DFT results

formula & symmetry & method & remark & result \\
\hline
InIr$_3$ & No. 221 & PET-MAD-S 1.6 (machine-learned potential) & - & volume of the conventional unit cell (Z = 1) 61.83 Å³; volume per atom 15.46 Å³ \\
ordered RuIn$_{0.2}$Al$_{0.8}$ & No. 123 & PBEsol & - & volume of the conventional unit cell (10 atoms) 138.2 Å³ \\
Co$_2$TiZrSb$_2$ & No. 115 & PBEsol & - & volume of the conventional unit cell 104.1 Å³; number of formula units Z 1 \\
ordered Sn$_{0.25}$Ge$_{0.75}$C & No. 12 & r2SCAN & - & volume of the conventional unit cell 427.9 Å³; number of atoms in the cell 32; volume per atom 13.37 Å³ \\
Lu2RuP & Amm2 & HSE06 & - & volume of the conventional unit cell 157.1 Å³; number of formula units Z 2 \\
rock-salt GaP & No. 225 & GFN1-xTB (tight binding) & - & volume of the conventional unit cell (8 atoms) 148.7 Å³ \\
Tl2HgCd3Te5 & Cm & r²SCAN+rVV10 & - & volume of the conventional unit cell (22 atoms) 749.5 Å³ \\
TaK$_3$Se$_4$ & No. 217 & HSE06 & - & volume of the conventional unit cell 532.0 Å³; number of formula units Z 2 \\
Sn$_2$Pb$_2$Se$_2$STe & No. 47 & LDA & - & volume of the conventional unit cell 215.1 Å³; number of atoms in the cell 8 \\
BiMn & No. 194 & PBEsol & - & volume of the conventional unit cell (4 atoms) 87.01 Å³ \\
PtHfSSe$_3$ & No. 156 & rVV10 & - & volume of the conventional unit cell 141.4 Å³; number of formula units Z 1; volume per atom 23.56 Å³ \\
MoW$_3$Se$_8$ & No. 187 & GFN1-xTB (tight binding) & - & volume of the conventional unit cell 228.5 Å³; number of formula units Z 1 \\
AsFCl2 & Cm & r²SCAN+D3(BJ) & doubtful: it relaxed to a cell whose proportions differ from the given one's by over 8% & volume of the conventional unit cell 204.9 Å³; number of atoms in the cell 8 \\
ZnCa$_4$S$_5$ & No. 166 & PBEsol & - & volume of the conventional unit cell (hexagonal axes) 629.1 Å³; number of formula units Z 3 \\
MgCuO2 & Pmn21 & MACE-MPA-0 (machine-learned potential) & - & volume of the conventional unit cell 95.63 Å³; number of formula units Z 2 \\
Ag & - & GFN1-xTB (tight binding) & - & volume of the conventional unit cell (4 atoms) 75.71 Å³ \\